Simulation summary

compound & symmetry & system & method & result \\
\hline
Li2OsBr6 & P-31m & - & r2SCAN+rVV10 & sizes of spin moments (with spin-orbit coupling, Os) 1.12 μB \\
orthorhombic ZrRhZn & Cmcm & - & r²SCAN & field gradient Vzz (Zr) 5.20 ×10²¹ V/m²; field gradient's asymmetry (Zr) 0.28; quadrupole coupling size (Zr) 22.1 MHz; highest NQR line (Zr) 6.54 MHz; field gradient Vzz (Rh) 1.24 ×10²¹ V/m²; field gradient's asymmetry (Rh) 0.69 \\
tetragonal Sc₂VInC & P4/mmm & - & r²SCAN & elastic constant (C11) 242 GPa; elastic constant (C12) 22.3 GPa; elastic constant (C13) 58.3 GPa; elastic constant (C33) 276 GPa; elastic constant (C44) 87.8 GPa; elastic constant (C66) 61.2 GPa \\
trigonal Ba₃SeS₂ & P3̄m1 & - & r2SCAN+rVV10 shifted to the HSE06 gap & refractive index at long wavelengths 2.13; electronic permittivity 4.54; refractive index at 589 nm 2.24; birefringence at long wavelengths 0.002; birefringence at 589 nm 0.001; Abbe number 13 \\
monoclinic PbBi₂MgTi₂O₉ & Cm & - & HSE06 & net magnetic moment 0.00 μB/atom \\
orthorhombic Ag₂HgSnS₂Te₂ & Fmm2 & - & r²SCAN & formation energy -0.21 eV/atom \\
monoclinic MgAg₄In & C2/m & - & r²SCAN & field gradient Vzz (Mg) -0.43 ×10²¹ V/m²; field gradient's asymmetry (Mg) 0.72; quadrupole coupling size (Mg) 2.07 MHz; highest NQR line (Mg) 0.573 MHz; field gradient Vzz (In) 2.28 ×10²¹ V/m²; field gradient's asymmetry (In) 0.79 \\
indium monotelluride-II & - & applied [001]–[110] shear of +3% & SevenNet-l3i5 (machine-learned potential) & lowest optical phonon at the zone centre (negative if imaginary) 85.88 cm⁻¹ \\